Calculated properties

Compound; Symmetry; Theory; μ_0M_s [T]; P(E_F) [%]
MnNi5Pt2; Pbam, #55; DFT-r2SCAN; 0.99; -63
Cu3O2; R-3m; DFT-r2SCAN; 0.18; -16